First-principles data

orthorhombic Te₂SeO₇ (space group #31) was studied in hybrid DFT (HSE06), where its optical permittivity ε_opt equals 3.82, its refractive index n equals 1.95, its double refraction equals 0.025, its below-bandgap Fresnel reflectance equals 0.104 and its electronic dipole polarizability equals 17.4 Å³ per formula unit.

Within DFT (r2SCAN), orthorhombic Lu₂CaO₄ (space group #63) (at 300 K) is found to have a lattice thermal conductivity of 6.9 W/(m K), an isotope-pure lattice thermal conductivity (LTC) of 6.9 W/(m K), a lattice thermal conductivity at a crystallite size of 100 nm of 5.1 W/(m K), a phononic thermal diffusivity of 2.7 mm²/s, a constant-volume heat capacity of 2.56 MJ/(m³ K) and a heat-capacity-weighted anharmonic linewidth-to-frequency ratio in percent of 2.2.

Ba₂Bi₂O₅(100) with a Pm(0001) overlayer was studied in r2SCAN+rVV10, where its shortest distance across the interface equals 2.25 Å and its potential step due to the interface dipole equals 0.17 eV.

Within DFT (r2SCAN), rhombohedral ZnLi₂GeF₆ (space group #146) is found to have a me* (∥ ab) of 0.84 m₀ and an electron effective mass along [001] of 0.97 m₀.

Within HSE06 with spin–orbit coupling, hole-type charge carriers in defect chalcopyrite cadmium indium telluride is found to have a 600 K Seebeck coefficient when doped to 1e+18 carriers per cubic centimeter of 547 μV/K, a 600 K Seebeck coefficient when doped to 1e+19 carriers per cubic centimeter of 355 μV/K, a 600 K Seebeck coefficient when doped to 1e+20 carriers per cubic centimeter of 188 μV/K and a 600 K Seebeck coefficient when doped to 1e+21 carriers per cubic centimeter of 66 μV/K.

C10H22Br2N4O2 (space group P-1) was studied in r2SCAN+rVV10, where its shear elastic modulus equals 7.6 GPa, its elastic modulus (E) equals 20.0 GPa, its transverse contraction ratio equals 0.32, its density ρ equals 1.85 g/cm3, its bulk modulus −V(∂P/∂V) equals 17.7 GPa and its elastic anisotropy (universal index) equals 1.7.

Within hybrid DFT (HSE06), monoclinic Bi₇La₇CaTeO₃₂ (space group #3) is found to have a calculated VBM–CBM gap of 2.5 eV.

ScIrAl (space group P-62m) was studied in DFT (r2SCAN), where its Re(ε) at 633 nm equals 1.1 and its ε″(633 nm) equals 20.

tetragonal MgK₂SiTe₄ (space group #121) was studied in DFT (r2SCAN), where its bandgap (r2SCAN, SOC not included) equals 1.57 eV.

Within DFT (r2SCAN), tetragonal MnVTa₂ (space group #123) is found to have an absorptive part ε2 of the interband dielectric function averaged from 800 to 2500 nm of 37.

tetragonal AuPdK₅O₂ (space group #123) was studied in r2SCAN+rVV10, where its principal EFG component Vzz at the O site equals 6.28 ×10²¹ V/m², its oxygen electric field gradient (EFG) asymmetry parameter equals 0.00, its magnitude of the O quadrupole coupling constant equals 3.89 MHz and its highest pure quadrupole resonance frequency of oxygen equals 1.17 MHz.

Within DFT (r2SCAN), CdZn4S5 (space group P3m1) is found to have an atomic volume of 21 A^3/atom.

MgHg2CdSe4 (space group I-42m) was studied in r2SCAN and r2SCAN+rVV10, where its max. polar LO freq. equals 294 1/cm.

monoclinic SnTiF₆ (space group #13) was studied in r2SCAN+rVV10, where its exfoliation energy equals 17.2 meV Å⁻², its E_exfoliation equals 49 meV atom⁻¹ and its monolayer ionization potential equals 7.79 eV.

PrPdZn (space group P-62m) was studied in DFT (r2SCAN), where its C11 equals 113 GPa, its C12 equals 63.1 GPa, its C13 equals 73.6 GPa, its C33 equals 119 GPa and its C44 equals 35.1 GPa.

Within r2SCAN+U, BaGd2CrO5 (space group Immm) is found to have a μ0M of 1.11 T and a spin polarization at the Fermi level of 14 %.